* Sr8O7(O2) (R-3m): r2SCAN meta-GGA unit cell volume (hexagonal axes) 869.6 Å³, number of formula units Z 3
* NbMn3Ru5 (R3, No. 146): r2SCAN meta-GGA unit cell volume (hexagonal axes, 27 atoms) 384.2 Å³
* AuZrAsO5 (C2/c, No. 15): r2SCAN+rVV10 unit cell volume (32 atoms) 467.8 Å³, volume per atom 14.62 Å³
* Cu3Y2AlO6 (C2/m, No. 12): MACE-MPA-0 (machine-learned potential) unit cell volume (Z = 2) 328.3 Å³
* Ti5ZnSb2 (I4/mcm): MACE-MPA-0 (machine-learned potential) unit cell volume (Z = 4) 564.6 Å³, volume per atom 17.64 Å³
* LiBaYSe3 (P21/m, No. 11): r2SCAN+rVV10 unit cell volume (Z = 2) 329.3 Å³, volume per atom 27.44 Å³
* Cu3PS4 (P-43m, No. 215): vdW-DF-cx unit cell volume (Z = 1) 139.5 Å³, volume per atom 17.44 Å³
* Ti5N6 (C2/m, No. 12): r2SCAN meta-GGA unit cell volume (Z = 2) 220.9 Å³, volume per atom 10.04 Å³
* InSb2S4Cl (C2/m): PBE0 unit cell volume (32 atoms) 818.9 Å³
* AgZn2GaSe4 (Pm, No. 6): r2SCAN meta-GGA unit cell volume (Z = 1) 191.9 Å³
* Co2Pt3Cu (P4/mmm, No. 123): r2SCAN meta-GGA unit cell volume (6 atoms) 80.28 Å³, volume per atom 13.38 Å³
* tetragonal Fe2B: r2SCAN+rVV10 unit cell volume 108.9 Å³, number of formula units Z 4, volume per atom 9.078 Å³
* Cd4Se3S (P-43m, No. 215): r2SCAN meta-GGA unit cell volume 224.1 Å³, number of formula units Z 1
* stannite Cu2CoSnS4: DFT (PBE) unit cell volume 315.6 Å³, number of atoms in the cell 16
* MgGeN2 (R-3m): DFT-LDA unit cell volume (hexagonal axes) 110.9 Å³, number of formula units Z 3
* CdZnSeTe (Pm, No. 6): Stillinger-Weber (force field) unit cell volume (8 atoms) 223.8 Å³